Calculated properties

With r2SCAN+U, we obtain for monoclinic CsCoPO4 a closest P–O contact distance of 1.52 Å, a closest Co–O contact distance of 1.94 Å and a closest Cs–O contact distance of 3.03 Å. Calculations on the Ti-Co-Pt-Al compound TiCoPtAl (Pmma, no. 51) (+1.5% uniaxial strain along [010]) with vdW-DF-C09 yield a near-Fermi-level density of states (DOS, window half-width ≈ 0.2 eV) of 0.713 states/eV per atom.